Computed values

[r2SCAN with HSE06 band edges] K5Na3Mo4O16 (P1), interstitial Na (remark: further charges may be stable): zero-phonon energy for hole capture at a centre of charge 0 = 4.01 eV, reorganization energy for hole capture by the q = 0 defect = 1.25 eV, average phonon energy ⟨ħω⟩ for hole trapping at a defect of charge 0 = 71 meV, lower bound on the HR factor for hole capture at charge 0 = 17.5, classical hole capture barrier from the configuration coordinate diagram (initial charge 0) = 1.52 eV, PL peak position for radiative hole capture by the 0 charge state = 2.76 eV
[r2SCAN with HSE06 band edges] Ba1 O5 Pt1 Sm2 (P4/mbm, #127), Pt_Ba defect: zero-phonon energy for hole capture at a centre of charge -2 = 2.14 eV, reorganization energy for hole capture by the q = -2 defect = 0.46 eV, average phonon energy ⟨ħω⟩ for hole trapping at a defect of charge -2 = 42 meV, lower bound on the HR factor for hole capture at charge -2 = 10.9, classical hole capture barrier from the configuration coordinate diagram (initial charge -2) = 1.53 eV, PL peak position for radiative hole capture by the -2 charge state = 1.68 eV
[r2SCAN with HSE06 band edges] Cs1 Ho1 K2 O8 P2 (P3̄m1, #164), K_Ho defect (remark: further charges may be stable): zero-phonon line for electron capture in charge state -1 = 4.45 eV, structural relaxation energy after a defect of charge -1 captures an electron = 1.61 eV, mean energy of the phonons coupled to electron capture by a center of charge -1 = 80 meV, lower-bound Huang-Rhys factor for capture of an electron by the defect with charge -1 = 20.2, classical barrier height Eb for radiationless electron capture at defect charge -1 = 1.26 eV, Eem (radiative e⁻ capture, initial charge -1) = 2.84 eV
[r2SCAN+rVV10 with HSE06 band edges] S2 Sc2 Te1 (Immm, #71), Scᵢ defect (remark: further charges may be stable): zero-phonon line for electron capture in charge state +3 = 0.77 eV, structural relaxation energy after a defect of charge +3 captures an electron = 0.11 eV, Eem (radiative e⁻ capture, initial charge +3) = 0.66 eV, FWHM at 300 K of the luminescence from electron capture by a centre of charge +3 = 0.18 eV
[r2SCAN with HSE06 band edges] O4 Y2 (C2/m, #12), v_Y defect (remark: further charges may be stable): zero-phonon line for electron capture in charge state -2 = 3.36 eV, structural relaxation energy after a defect of charge -2 captures an electron = 1.34 eV, mean energy of the phonons coupled to electron capture by a center of charge -2 = 87 meV, lower-bound Huang-Rhys factor for capture of an electron by the defect with charge -2 = 15.4, classical barrier height Eb for radiationless electron capture at defect charge -2 = 0.77 eV, Eem (radiative e⁻ capture, initial charge -2) = 2.03 eV
[r2SCAN+rVV10 with HSE06 band edges] rhombohedral Bi2Se3 (R-3m), Sn on Bi's site (remark: further charges may be stable): zero-phonon energy for hole capture at a centre of charge -1 = 0.50 eV, reorganization energy for hole capture by the q = -1 defect = 0.22 eV, average phonon energy ⟨ħω⟩ for hole trapping at a defect of charge -1 = 15 meV, lower bound on the HR factor for hole capture at charge -1 = 15.1, classical hole capture barrier from the configuration coordinate diagram (initial charge -1) = 0.09 eV, PL peak position for radiative hole capture by the -1 charge state = 0.28 eV
[hybrid DFT (HSE06)] ferroelectric orthorhombic ZrO₂, Tiᵢ defect (remark: further charges may be stable): zero-phonon line for electron capture in charge state +4 = 2.82 eV, FWHM at 300 K of the luminescence from electron capture by a centre of charge +4 = 0.72 eV
[r2SCAN with HSE06 band edges] B4 O11 Sc2 Sr2 (P1̄, #2), v_B defect, site 2i at 0.15 0.84 0.9: zero-phonon line for electron capture in charge state -1 = 3.39 eV, classical barrier height Eb for radiationless electron capture at defect charge -1 = 0.00 eV
[r2SCAN+rVV10 with HSE06 band edges] zinc-blende GaSb (F4̄3m, #216), Hᵢ defect: zero-phonon energy for hole capture at a centre of charge 0 = 0.66 eV, reorganization energy for hole capture by the q = 0 defect = 0.33 eV, average phonon energy ⟨ħω⟩ for hole trapping at a defect of charge 0 = 123 meV, classical hole capture barrier from the configuration coordinate diagram (initial charge 0) = 0.08 eV
[r2SCAN with HSE06 band edges] Al2 Se3 (Cc, #9), Se_Al defect, site 4a at 0 0.07 0 (remark: further charges may be stable): zero-phonon energy for hole capture at a centre of charge -3 = 1.79 eV, reorganization energy for hole capture by the q = -3 defect = 0.34 eV, average phonon energy ⟨ħω⟩ for hole trapping at a defect of charge -3 = 29 meV, lower bound on the HR factor for hole capture at charge -3 = 11.8, classical hole capture barrier from the configuration coordinate diagram (initial charge -3) = 1.54 eV, PL peak position for radiative hole capture by the -3 charge state = 1.45 eV
[hybrid DFT (HSE06)] α-Al2O3 (R-3c), Ta on Al's site: zero-phonon energy for hole capture at a centre of charge +1 = 4.37 eV, reorganization energy for hole capture by the q = +1 defect = 1.18 eV, average phonon energy ⟨ħω⟩ for hole trapping at a defect of charge +1 = 94 meV, lower bound on the HR factor for hole capture at charge +1 = 12.6, classical hole capture barrier from the configuration coordinate diagram (initial charge +1) = 2.15 eV, PL peak position for radiative hole capture by the +1 charge state = 3.18 eV
[r2SCAN with HSE06 band edges] Ag1 In1 S4 Zn2 (I4̄2m, #121), v_S defect: zero-phonon line for electron capture in charge state +2 = 1.20 eV, classical barrier height Eb for radiationless electron capture at defect charge +2 = 0.01 eV
[r2SCAN with HSE06 band edges] K2UO4 (I4/mmm), Ta on U's site: zero-phonon line for electron capture in charge state 0 = 2.37 eV, structural relaxation energy after a defect of charge 0 captures an electron = 1.03 eV, mean energy of the phonons coupled to electron capture by a center of charge 0 = 48 meV, lower-bound Huang-Rhys factor for capture of an electron by the defect with charge 0 = 21.6, classical barrier height Eb for radiationless electron capture at defect charge 0 = 0.44 eV, Eem (radiative e⁻ capture, initial charge 0) = 1.34 eV
[r2SCAN with HSE06 band edges] nowackiite (Cu₆Zn₃As₄S₁₂), Se_As defect, site 9b at 0.16 0.12 1.0 (remark: further charges may be stable): zero-phonon line for electron capture in charge state 0 = 0.88 eV, structural relaxation energy after a defect of charge 0 captures an electron = 0.25 eV, mean energy of the phonons coupled to electron capture by a center of charge 0 = 25 meV, lower-bound Huang-Rhys factor for capture of an electron by the defect with charge 0 = 9.9, classical barrier height Eb for radiationless electron capture at defect charge 0 = 0.40 eV, Eem (radiative e⁻ capture, initial charge 0) = 0.63 eV
[r2SCAN+rVV10 with HSE06 band edges] TlRe3Se4Cl2 (P-1), Cl vacancy, site 2i at 0.08 0.92 0.24: zero-phonon energy for hole capture at a centre of charge 0 = 1.19 eV, reorganization energy for hole capture by the q = 0 defect = 0.10 eV, PL peak position for radiative hole capture by the 0 charge state = 1.09 eV, emission linewidth at 300 K for hole capture by the 0 charge state = 0.17 eV
[r2SCAN+rVV10 with HSE06 band edges] β-GaS (P63/mmc), interstitial H: zero-phonon line for electron capture in charge state 0 = 1.43 eV, structural relaxation energy after a defect of charge 0 captures an electron = 0.32 eV, mean energy of the phonons coupled to electron capture by a center of charge 0 = 47 meV, lower-bound Huang-Rhys factor for capture of an electron by the defect with charge 0 = 6.8, classical barrier height Eb for radiationless electron capture at defect charge 0 = 0.97 eV, Eem (radiative e⁻ capture, initial charge 0) = 1.11 eV
[r2SCAN+rVV10 with HSE06 band edges] Ba2 Ge2 Te5 (Pna2₁, #33), v_Ba defect, site 4a at 0.18 0.06 0.48 (remark: further charges may be stable): zero-phonon line for electron capture in charge state -1 = 0.72 eV, mean energy of the phonons coupled to electron capture by a center of charge -1 = 13 meV
[r2SCAN with HSE06 band edges] Ca1 O4 Sc2 (Fd3̄m, #227), v_Sc defect: zero-phonon line for electron capture in charge state -2 = 3.67 eV, structural relaxation energy after a defect of charge -2 captures an electron = 1.13 eV, mean energy of the phonons coupled to electron capture by a center of charge -2 = 55 meV, lower-bound Huang-Rhys factor for capture of an electron by the defect with charge -2 = 20.5, classical barrier height Eb for radiationless electron capture at defect charge -2 = 1.43 eV, Eem (radiative e⁻ capture, initial charge -2) = 2.54 eV
[r2SCAN with HSE06 band edges] alpha-Li₂O, substitutional vanadium on the lithium site: zero-phonon energy for hole capture at a centre of charge +1 = 3.56 eV
[r2SCAN with HSE06 band edges] rock-salt MgSe (Fm-3m), N on Se's site (remark: further charges may be stable): zero-phonon line for electron capture in charge state 0 = 2.14 eV
[r2SCAN with HSE06 band edges] Ga1 In1 O4 Zn1 (R3m, #160), Bi_Zn defect (remark: further charges may be stable): zero-phonon line for electron capture in charge state +2 = 1.87 eV, structural relaxation energy after a defect of charge +2 captures an electron = 0.69 eV, mean energy of the phonons coupled to electron capture by a center of charge +2 = 65 meV, lower-bound Huang-Rhys factor for capture of an electron by the defect with charge +2 = 10.6, classical barrier height Eb for radiationless electron capture at defect charge +2 = 0.50 eV, Eem (radiative e⁻ capture, initial charge +2) = 1.18 eV
[r2SCAN with HSE06 band edges] Cs1 H1 O1 (Pnma, #62), S_O defect (remark: further charges may be stable): zero-phonon line for electron capture in charge state +2 = 3.98 eV, structural relaxation energy after a defect of charge +2 captures an electron = 2.46 eV, mean energy of the phonons coupled to electron capture by a center of charge +2 = 47 meV, lower-bound Huang-Rhys factor for capture of an electron by the defect with charge +2 = 52.3, classical barrier height Eb for radiationless electron capture at defect charge +2 = 0.24 eV, Eem (radiative e⁻ capture, initial charge +2) = 1.52 eV
[r2SCAN with HSE06 band edges] Ba2 O6 Sr1 W1 (C2/m, #12), Ba_Sr defect (remark: further charges may be stable): zero-phonon line for electron capture in charge state +1 = 3.14 eV, structural relaxation energy after a defect of charge +1 captures an electron = 1.45 eV, mean energy of the phonons coupled to electron capture by a center of charge +1 = 50 meV, classical barrier height Eb for radiationless electron capture at defect charge +1 = 0.49 eV, Eem (radiative e⁻ capture, initial charge +1) = 1.69 eV, FWHM at 300 K of the luminescence from electron capture by a centre of charge +1 = 0.73 eV
[r2SCAN with HSE06 band edges] ordered MgSe₀.₅S₀.₅ (P3m1, #156), F_S defect: zero-phonon energy for hole capture at a centre of charge 0 = 3.02 eV, reorganization energy for hole capture by the q = 0 defect = 1.08 eV, PL peak position for radiative hole capture by the 0 charge state = 1.94 eV, emission linewidth at 300 K for hole capture by the 0 charge state = 0.59 eV
[r2SCAN with HSE06 band edges] chalcopyrite-type BeSiP₂, O_P defect: zero-phonon energy for hole capture at a centre of charge 0 = 1.43 eV, reorganization energy for hole capture by the q = 0 defect = 1.04 eV, average phonon energy ⟨ħω⟩ for hole trapping at a defect of charge 0 = 26 meV, lower bound on the HR factor for hole capture at charge 0 = 40.6, classical hole capture barrier from the configuration coordinate diagram (initial charge 0) = 0.04 eV
[r2SCAN with HSE06 band edges] O12 P4 Rb1 Tm1 (P2₁/c, #14), v_Rb defect (remark: further charges may be stable): zero-phonon line for electron capture in charge state 0 = 5.85 eV, structural relaxation energy after a defect of charge 0 captures an electron = 1.52 eV, mean energy of the phonons coupled to electron capture by a center of charge 0 = 88 meV, lower-bound Huang-Rhys factor for capture of an electron by the defect with charge 0 = 17.3, classical barrier height Eb for radiationless electron capture at defect charge 0 = 3.09 eV, Eem (radiative e⁻ capture, initial charge 0) = 4.33 eV
[DD-RSH-CAM] MgNb2O6 (Pbcn), W on Nb's site (remark: further charges may be stable): zero-phonon energy for hole capture at a centre of charge 0 = 4.36 eV, reorganization energy for hole capture by the q = 0 defect = 1.27 eV, average phonon energy ⟨ħω⟩ for hole trapping at a defect of charge 0 = 88 meV, lower bound on the HR factor for hole capture at charge 0 = 14.4, classical hole capture barrier from the configuration coordinate diagram (initial charge 0) = 1.89 eV, PL peak position for radiative hole capture by the 0 charge state = 3.10 eV
[r2SCAN with HSE06 band edges] β-Si₃N₄, In_Si defect (remark: further charges may be stable): zero-phonon line for electron capture in charge state 0 = 4.72 eV, structural relaxation energy after a defect of charge 0 captures an electron = 0.78 eV, mean energy of the phonons coupled to electron capture by a center of charge 0 = 88 meV, lower-bound Huang-Rhys factor for capture of an electron by the defect with charge 0 = 8.8, classical barrier height Eb for radiationless electron capture at defect charge 0 = 5.00 eV, Eem (radiative e⁻ capture, initial charge 0) = 3.94 eV
[r2SCAN with HSE06 band edges] Ba2LaSbO6 (R-3), Ba on La's site: zero-phonon line for electron capture in charge state 0 = 4.74 eV, structural relaxation energy after a defect of charge 0 captures an electron = 1.40 eV, mean energy of the phonons coupled to electron capture by a center of charge 0 = 50 meV, lower-bound Huang-Rhys factor for capture of an electron by the defect with charge 0 = 27.9, classical barrier height Eb for radiationless electron capture at defect charge 0 = 1.98 eV, Eem (radiative e⁻ capture, initial charge 0) = 3.33 eV
[r2SCAN with HSE06 band edges] triclinic WO₃ (P1̄, #2), v_W defect, site 2i at 0.25 0.53 0.72 (remark: further charges may be stable): zero-phonon energy for hole capture at a centre of charge -2 = 1.61 eV, classical hole capture barrier from the configuration coordinate diagram (initial charge -2) = 0.11 eV
[r2SCAN with HSE06 band edges] δ′-SrSiO3 (P21/c), Sr vacancy, site 4e at 0.22 0.1 0.13 (remark: further charges may be stable): zero-phonon line for electron capture in charge state -1 = 4.31 eV, structural relaxation energy after a defect of charge -1 captures an electron = 1.64 eV, mean energy of the phonons coupled to electron capture by a center of charge -1 = 72 meV, classical barrier height Eb for radiationless electron capture at defect charge -1 = 1.08 eV, Eem (radiative e⁻ capture, initial charge -1) = 2.66 eV, FWHM at 300 K of the luminescence from electron capture by a centre of charge -1 = 0.86 eV
[r2SCAN with HSE06 band edges] C2 Li1 O2 (C2/m, #12), v_C defect, site 4i at 0.36 0 0.33 (remark: further charges may be stable): zero-phonon energy for hole capture at a centre of charge -1 = 2.84 eV, reorganization energy for hole capture by the q = -1 defect = 1.74 eV, average phonon energy ⟨ħω⟩ for hole trapping at a defect of charge -1 = 68 meV, lower bound on the HR factor for hole capture at charge -1 = 25.6, classical hole capture barrier from the configuration coordinate diagram (initial charge -1) = 0.18 eV, PL peak position for radiative hole capture by the -1 charge state = 1.11 eV